DFT results

Task: estimate the r2SCAN+rVV10, against HSE06's band edges result for Se<sub>Br</sub> in orthorhombic GePBr (Pnma, #62).
Answer: defect's acceptor level, above the valence-band top 1.54 eV, defect's deepest level, from the nearer band edge 1.10 eV, peak of the defect's emission 0.79 eV and defect's classical barrier to capture 0.53 eV

Task: estimate the r2SCAN, against HSE06's band edges result for Pd<sub>Ga</sub> in tetragonal CuZn<sub>2</sub>GaTe<sub>4</sub> (I-42m, #121).
Answer: defect's acceptor level, above the valence-band top 0.60 eV and defect's deepest level, from the nearer band edge 0.60 eV